compound  space group  case  theory  remark  E<sub>form</sub> (E<sub>F</sub> at midgap) [eV]
MgCu<sub>2</sub>SiSe<sub>4</sub>  Pmn2<sub>1</sub>, #31  Al substitutional on Mg (AlMg), optimal growth conditions for forming the defect  r²SCAN with HSE06 band edges  -  0.97
FeSbSe  P2<sub>1</sub>/c, #14  H interstitial (H<sub>i</sub>), optimal growth conditions for forming the defect  r²SCAN with HSE06 band edges  -  1.21
Cu<sub>4</sub>KAsS<sub>4</sub>  P2<sub>1</sub>, #4  Cu vacancy (VCu), 2a (0.13, 0.49, 0.39), allowed μ<sub>i</sub> giving the lowest defect ΔH<sub>f</sub>  r²SCAN with HSE06 band edges  -  0.03
half-Heusler PtTiGe  F-43m, #216  C substitutional on Ge (CGe), optimal growth conditions for forming the defect  r²SCAN with HSE06 band edges  further charges may be stable  4.44